First-principles data

formula, symmetry, functional, result
HfZr₁₂Zn₃, "P4/mmm, no. 123", r2SCAN meta-GGA, distance between nearest zirconium atoms 3.04 Å; NN Zr–Zn separation 3.06 Å; NN Hf–Zr separation 3.11 Å
Tl₂Co₃Br₈, "C2/m, no. 12", r2SCAN+U+rVV10, NN Co–Br separation 2.57 Å; NN Tl–Br separation 3.20 Å
Cu4Zn5Al, C2/m, r2SCAN meta-GGA, NN Cu–Al separation 2.49 Å; NN Cu–Zn separation 2.50 Å
ZrAs₈O₁₈, "C2/c, no. 15", r2SCAN meta-GGA, NN As–O separation 1.66 Å; NN Zr–O separation 2.17 Å
PtAgAu₂, "Cm, no. 8", r2SCAN meta-GGA, NN Ag–Au separation 2.84 Å; NN Pt–Au separation 2.84 Å
KTa₅O₁₃, "Pbcm, no. 57", r2SCAN meta-GGA, NN Ta–O separation 1.87 Å; NN K–O separation 2.70 Å
CaPd4Cu2, I4/mmm, r2SCAN meta-GGA, distance between nearest copper atoms 2.55 Å; distance between nearest palladium atoms 2.67 Å; NN Ca–Pd separation 2.78 Å
Sr₂TaNb₄O₉, "P4/mmm, no. 123", r2SCAN meta-GGA, NN Ta–O separation 1.93 Å; NN Nb–O separation 2.07 Å; NN Sr–O separation 2.73 Å
BaCuAl₆, "P4/mmm, no. 123", r2SCAN meta-GGA, NN Cu–Al separation 2.58 Å; distance between nearest aluminum atoms 2.66 Å; NN Ba–Al separation 3.39 Å
Sr₂UPuO₆, "P2₁/c, no. 14", r2SCAN+U, NN U–O separation 2.15 Å; NN Pu–O separation 2.33 Å; NN Sr–O separation 2.50 Å
La₃Rh₂Cu₂Ge₂Si₂, "Immm, no. 71", r2SCAN meta-GGA, NN Cu–Ge separation 2.41 Å; NN Cu–Si separation 2.43 Å; NN Rh–Si separation 2.44 Å; NN La–Ge separation 3.18 Å
Ba₆InGe₂, "Immm, no. 71", r2SCAN meta-GGA, distance between nearest germanium atoms 2.60 Å; NN Ba–Ge separation 3.28 Å; NN Ba–In separation 3.65 Å
Fr₂B₁₂H₁₂, "Fm3̄, no. 202", r2SCAN meta-GGA, NN B–H separation 1.20 Å; NN Fr–H separation 3.20 Å
KLi2Pu2O7, C2/m, r2SCAN meta-GGA, NN Pu–O separation 1.92 Å; NN Li–O separation 1.98 Å; NN K–O separation 2.85 Å
Au₄GeBi, "F4̄3m, no. 216", r2SCAN meta-GGA, distance between nearest gold atoms 2.79 Å; NN Au–Bi separation 3.28 Å; NN Au–Ge separation 3.28 Å
Fr2ZrBr6, Fm-3m, r2SCAN+rVV10, NN Zr–Br separation 2.64 Å; NN Fr–Br separation 3.85 Å
La₂Fe₃IrGe₄, "P4̄m2, no. 115", r2SCAN meta-GGA, NN Fe–Ge separation 2.45 Å; NN Ir–Ge separation 2.47 Å; NN La–Ge separation 3.24 Å
Fr₂(NH₃)H₂, "Cm, no. 8", r2SCAN meta-GGA, NN N–H separation 1.02 Å; distance between nearest hydrogen atoms 1.90 Å; NN Fr–H separation 3.13 Å
Ba2SrPt2, P4/mbm, r2SCAN meta-GGA, NN Sr–Pt separation 3.23 Å; NN Ba–Pt separation 3.24 Å
Ga3AlP4, I-42m, r2SCAN meta-GGA, NN Ga–P separation 2.36 Å; NN Al–P separation 2.37 Å
AlVO3, P21/m, r2SCAN+U, NN Al–O separation 1.76 Å; NN V–O separation 2.02 Å
Hf₂WCr₃, "R3̄m, no. 166", r2SCAN meta-GGA, distance between nearest chromium atoms 2.55 Å; NN W–Cr separation 2.56 Å; NN Hf–W separation 2.99 Å
C₁₈H₉N₅, "P1̄, no. 2", r2SCAN+rVV10, NN H–N separation 1.01 Å; NN C–H separation 1.08 Å; NN C–N separation 1.16 Å; distance between nearest carbon atoms 1.38 Å
CsBiCl₁₄, "P1, no. 1", r2SCAN+rVV10, distance between nearest chlorine atoms 2.02 Å; NN Bi–Cl separation 2.47 Å; NN Cs–Cl separation 3.47 Å